First-principles data

| Compound | Symmetry | Functional | ΔE(VB1–VB2) [eV] |
|---|---|---|---|
| Ca1 K2 P2 Zn1 | Ibam, No. 72 | r2SCAN+rVV10 | 0.22 |
| RbYHg2F8 | C2/m | r2SCAN | 0.12 |
| Er2 O7 Si2 | P21/c, No. 14 | r2SCAN | 0.00 |
| Cl6 Ho1 In1 Sr1 | P-31c, No. 163 | r2SCAN+rVV10 | 0.33 |
| Ba2 Ge1 O6 Zr1 | Fm-3m, No. 225 | r2SCAN | 0.00 |
| Al1 Bi1 F6 | R-3, No. 148 | r2SCAN | 1.08 |
| C3H6F3O3SSe2 | P-1, No. 2 | r2SCAN+rVV10 | 0.49 |
| O5 Si1 Zn2 | Imm2, No. 44 | r2SCAN | 0.94 |
| Cd2 K2 S4 Sr1 | C2/m, No. 12 | r2SCAN+rVV10 | 0.14 |
| C12H15ClO3S | C2, No. 5 | r2SCAN+rVV10 | 0.10 |
| C7H7BN2O | P21/c | r2SCAN+rVV10 | 0.00 |
| Cl2 Cs1 I1 Li2 | P21/m, No. 11 | r2SCAN+rVV10 | 0.00 |
| Ca1 F8 Y2 | Fmm2, No. 42 | r2SCAN | 0.04 |
| Cd2 O6 Rb3 Sb1 | C2/m, No. 12 | r2SCAN | 0.01 |
| Ho1 O7 Si2 Tb1 | C2, No. 5 | r2SCAN | 0.08 |
| Ba1 Be1 La2 O5 | P21/c, No. 14 | r2SCAN | 0.05 |
| Cd1 Ga1 Sb1 Te1 | R3m, No. 160 | r2SCAN+rVV10 | 0.00 |
| K2 S1 Se2 V1 | P-1, No. 2 | r2SCAN+rVV10 | 0.84 |
| Be2 F5 Na1 | C2, No. 5 | r2SCAN | 0.38 |
| Ba1 O8 Se2 Sr1 | R-3, No. 148 | r2SCAN | 0.00 |
| C8H8FNO | Cc, No. 9 | r2SCAN+rVV10 | 0.00 |
| C10H12N4OS | P-1, No. 2 | r2SCAN+rVV10 | 0.16 |
| La1 Na1 S2 | R-3m, No. 166 | r2SCAN+rVV10 | 0.02 |
| Cs2 Ge1 O1 S1 Se1 | C2/m, No. 12 | r2SCAN+rVV10 | 0.06 |
| Cu1 P1 Rb2 S4 | Fddd, No. 70 | r2SCAN+rVV10 | 0.07 |
| In2 Se3 | R-3, No. 148 | r2SCAN+rVV10 | 0.13 |
| Ge2 Hf1 K2 O7 | C2/c, No. 15 | r2SCAN | 0.00 |
| Li4 Sb2 Sr1 | R-3m, No. 166 | r2SCAN | 0.00 |
| Ca2LaNbO6 | P21/c | r2SCAN | 0.00 |
| CH8N4O4S | P-1 | r2SCAN+rVV10 | 0.01 |
| ScCl3·6H2O | P21/c, No. 14 | r2SCAN+rVV10 | 0.00 |
| Ag1 Br6 P1 Rb2 | Fm-3m, No. 225 | r2SCAN+rVV10 | 1.08 |